Simulation summary

r2SCAN+rVV10 run on Cs2Rb3AgCl6 [C2/m] finished: ΔHf = -1.97 eV atom⁻¹
DFT (r2SCAN) run on Ba2NF [R-3m] finished: ΔHf = -2.00 eV atom⁻¹
DFT (r2SCAN) run on Rb2CmF6 [P-62m] finished: ΔHf = -3.31 eV atom⁻¹
r2SCAN+rVV10 run on CsCl-type thallous iodide [Pm-3m] finished: ΔHf = -0.71 eV atom⁻¹ [expt.: TlI (Cmcm): formation enthalpy -123.8 kJ/mol (298 K)]
revPBE run on Ba2HgS5 [Pnma] finished: ΔHf = -1.09 eV atom⁻¹
hybrid DFT (HSE06) run on In2AlP3 [Cmcm] (remark: doubtful: it includes the strain energy of another functional's geometry) finished: ΔHf = -0.08 eV atom⁻¹
DFT (r2SCAN) run on ordered KGeBr2I0.5Cl0.5 [Pm] finished: ΔHf = -1.26 eV atom⁻¹
DFT (r2SCAN) run on Ti4Ta2Nb [P-1] finished: ΔHf = 0.07 eV atom⁻¹
DFT (r2SCAN) run on SrCoCuGe2 [I-4m2] finished: ΔHf = -0.35 eV atom⁻¹
DFT (r2SCAN) run on MnPdSi [Pnma] finished: ΔHf = -0.52 eV atom⁻¹
PET-OMat-S (machine-learned potential) run on HfPdCuIn [F-43m] finished: ΔHf = -0.44 eV atom⁻¹
rVV10 run on ScTl5S4 [C2/m] finished: ΔHf = -0.83 eV atom⁻¹